According to r2SCAN, Ni3P (I-4) has a formation energy of -0.44 eV per atom. Experimentally, it has a formation enthalpy of -220 kJ/mol, or -0.57 eV/atom.
According to r2SCAN, non-crystalline Si0.9Ca0.1O0.345N1.036 (remark: a learned potential made the glass) has a static dielectric constant of 8.33.
According to r2SCAN, Ga2MgGeN4 (I-42m) has a volume of 11.5 Å³ per atom.
At the r2SCAN level, In4IrBa (Pmma) shows a mean Bader charge (Ba) of 1.19 e, a mean Bader charge (Ir) of -1.40 e and a mean Bader charge (In) of 0.05 e.
At the r2SCAN+rVV10 with HSE06 band edges level, P4/mmm NbRu(110) on P63/mmc Na3As(0001) (remark: this method failed a lab check: a barrier's change between two metals on one substrate) shows an electron barrier of -0.613 eV and a hole barrier of 1.33 eV.
According to PBEsol, MgZnIn2F6 (Fm-3m) has a lowest optical phonon at the zone centre (negative if imaginary) of 46.27 cm⁻¹, a mean electronic relative permittivity of 3.896, a long-wavelength refractive index (mean over directions) of 1.974 and a birefringence (extraordinary less ordinary index) of 0.000.
According to Boltzmann equation in PET-MAD, on a structure that the potential relaxed and DFT didn't, GaCdAgTe3 (C222) (temperature: 300) has a share of the lattice thermal conductivity that is tunnelling between modes at 300 K by the Boltzmann equation in a learned potential of 5.60 %, a share of the heat-carrying phonons' scattering that is by four-phonon collisions at 300 K by the Boltzmann equation in a learned potential of 20.1 %, a free path beyond which half of the heat is carried at 300 K by the Boltzmann equation in a learned potential of 95.9 nm, a lattice thermal conductivity along a at 300 K by the Boltzmann equation in a learned potential of 2.24 W/(m K), a lattice thermal conductivity along b at 300 K by the Boltzmann equation in a learned potential of 2.16 W/(m K) and a lattice thermal conductivity along c at 300 K by the Boltzmann equation in a learned potential of 2.31 W/(m K).
According to HSE06, orthorhombic perovskite GaGdO3 has a computed least direct gap of 5.73 eV.
According to r2SCAN, Ti4CN3 (P2/c) has a daylight through a 10 nm film of 70 %, a width of hyperbolic range of 0.00 eV and a mean interband ε2 from 800 to 2500 nm of 32.
At the HSE06 with spin–orbit coupling level, electrons in Mg(H2PO4)2·4H2O (P-1) shows a Seebeck coefficient at 600 K (doping 1e+18 per cm³) of -495 μV/K, a Seebeck coefficient at 600 K (doping 1e+19 per cm³) of -299 μV/K and a Seebeck coefficient at 600 K (doping 1e+20 per cm³) of -124 μV/K.
According to r2SCAN, TlBS3 (P21/c) has a computed band gap of 1.95 eV.
According to r2SCAN+U, V3GaZn2O8 (R-3) has an electrons per atom (filled shells, V 3d) of 3.1, a band centre from the valence band top (filled shells, V 3d) of -2.25 eV, an electrons per atom (filled shells, O 2p) of 5.1 and a band centre from the valence band top (filled shells, O 2p) of -4.36 eV.
At the r2SCAN level, Y2ZnS4 (Fd-3m) shows a bulk modulus of 72 GPa.
At the r2SCAN level, Ca2Ba3Ge2N6 (C2/c) shows a highest polar longitudinal frequency of 740 cm-1.
At the r2SCAN level, a small hole polaron in ZnAsF5 (C2/c) shows a trapping energy of 1.50 eV, a level above valence band of 3.67 eV, a distortion energy of 2.17 eV and a hopping barrier of 0.57 eV.
At the r2SCAN+rVV10 level, a trigonal TiS2(0001)/tetragonal InGaSb2(112) [zincblende (110)] junction shows a work of separation of 0.288 J/m², a shortest distance across of 2.43 Å and an interface dipole of 1.58 eV.
At the HSE06 with spin–orbit coupling level, free holes in Sr3SbBO3 (P6_3/mmc) shows a Seebeck coefficient at 300 K (doping 1e+18 per cm³) of 545 μV/K, a Seebeck coefficient at 300 K (doping 1e+19 per cm³) of 351 μV/K, a Seebeck coefficient at 300 K (doping 1e+20 per cm³) of 186 μV/K and a Seebeck coefficient at 300 K (doping 1e+21 per cm³) of 108 μV/K.
At the LDA level, FeNi2Ga (P4/mmm) shows an orbital moment of the most magnetic element of 0.085 μB.
According to r2SCAN+rVV10, Cr2InTl3Se6 (C2/m) has a magnetisation of 0.24 T and a spin polarisation at Fermi level of 62 %.
According to r2SCAN, Sn2Cu4Ca (I4/mcm) has a wavelength (dip in reflectance) of 700 nm and a reflectance (dip in reflectance) of 48 %.
At the r2SCAN level, Sr8MgIn2 (Immm) shows a bulk modulus of 18 GPa.
According to r2SCAN, In2Zn3Pd4 (C2/m) has a states at the Fermi level per eV per atom of its element (Pd 4d) of 0.18, a states at the Fermi level per eV per atom of its element (Zn 3d) of 0.007, a states at the Fermi level per eV per atom of its element (In 5s) of 0.067 and a states at the Fermi level per eV per atom of its element (In 5p) of 0.44.
At the r2SCAN level, Y3CaSe4 (Cmmm) shows a daylight through a 10 nm film of 84 %, a width of hyperbolic range of 0.00 eV and a mean interband ε2 from 800 to 2500 nm of 9.5.
At the r2SCAN+rVV10 level, a two-layer VF4 slab shows a work of separation of 0.246 J/m², a shear stiffness of 38.2 GPa/nm and a gap between the layers' outermost nuclei of 1.415 Å.